Task: estimate the r2SCAN+rVV10 result for C₁₆H₁₃ClFN₃O₂S (space group P1̄).
Answer: average Bader volume of F 16.6 Å³

Q: What does r2SCAN+rVV10 with HSE06 band edges give for N on Se's site in GaSe (space group P-6m2) (site 2i at 2/3 1/3 0.15, in the growth that favours it most)?
A: The ΔH_f (E_F = E_VBM + E_g/2) is 1.46 eV.

Q: What does r2SCAN+rVV10 give for Sr₂GaSnP (space group P2₁/m)?
A: The principal EFG component V_zz at the P site is -4.44 ×10²¹ V/m² and the electric field gradient asymmetry η at the phosphorus nucleus is 0.97.

Q: What does r2SCAN + spin-orbit coupling give for n-type carriers in CdZn₂O₃ (space group Cc) (remark: The undoped crystal's own electrons and holes change the coefficient by 10 μV/K or more up to 10¹⁸ per cm³ at 900 K, and the second set's often at heavier doping and lower temperature too. Those values hang on the gap, and on giving electrons and holes the same relaxation time. r2SCAN usually makes a gap too narrow. HSE06 gives these bands a gap of 1.72 eV)?
A: The thermopower S with 1e+18 carriers/cm³ at 600 K is -323 uV/K, the thermopower S with 1e+19 carriers/cm³ at 600 K is -153 uV/K and the thermopower S with 1e+20 carriers/cm³ at 600 K is -54 uV/K.